First-principles data

Calculations on rhombohedral GaMg3Pd3 (space group R-3m, no. 166) with r2SCAN yield an absorption cross section per unit volume of a small sphere in water from 400 to 700 nm of 33 μm²/μm³ and an absorption cross section per unit volume of a small sphere in water from 700 to 1350 nm of 2.9 μm²/μm³.

With PBEsol, we obtain for hexagonal BaPtTe (space group P6_3/mmc, no. 194) a min. optical phonon freq. at Γ (imag. as negative) of 46.98 cm-1.

With vdW-DF2, we obtain for wurtz-kesterite CoLi2S4Sn a maximum local spin moment of 2.268 μB.

With r2SCAN, we obtain for hexagonal Al3RuSc3Si2 (space group P-62m, no. 189) a Sc-3d N(E_F) per eV per Sc atom of 0.35, a Ru-4d N(E_F) per eV per Ru atom of 0.23, an Al-3p N(E_F) per eV per Al atom of 0.11 and a Si-3p N(E_F) per eV per Si atom of 0.088.

Calculations on trigonal KO6Ru2 (space group P-31m, no. 162) with r2SCAN yield a magnetic moment of 0.00 μB/atom.

With r2SCAN, we obtain for orthorhombic Co2GeSc6 (space group Immm, no. 71) a V/N of 19.2 Å³ per atom.

Calculations on tetragonal Ag4Mg3Y (space group P4/mmm, no. 123) with r2SCAN yield an energy width ΔE of the hyperbolic window of 0.00 eV and a mean interband ε″ (800–2500 nm) of 34.

Calculations on rock-salt BrRb with PBE0 yield an elastic stiffness c33 of 29.2 GPa, an elastic stiffness c44 of 4.3 GPa and an elastic stiffness c66 of 4.3 GPa. Measurements on BrRb (Fm-3m) find a C44 of 3.8 GPa (cubic, single crystal, 300 K).